rhombohedral Pd$_{8}$NiCa$_{3}$ [R$\bar{3}$m] by r²SCAN => V$_{zz}$(Ni) -0.21 ×10²¹ V/m², EFG asymmetry parameter η at the Ni site 0.00, absolute value of eQV_zz/h at the nickel nucleus 0.835 MHz, highest nuclear quadrupole resonance frequency of nickel 0.417 MHz
tetragonal Bi$_{2}$PtFeHf$_{2}$ [I$\bar{4}$2d], for T = 300 K by r²SCAN => intragrain lattice thermal conductivity along a for a grain size of 100 nm 4.2 W/mK, b-axis κ$_{ph}$ within one 100 nm crystallite 4.2 W/mK, lattice thermal conductivity κ$_{L}$ of an individual 100 nm crystallite along the c axis 3.9 W/mK
tetragonal AuPd$_{6}$Nb [P4/mmm] by r²SCAN => DOS at E$_{F}$ with SOC 0.50 per eV per atom
Cu2BeO2 [I4/mmm] by r²SCAN => average LO phonon energy 94 meV, high-frequency relative permittivity used in polaron modelling 4.47, static dielectric constant used in the polaron calculation 5.5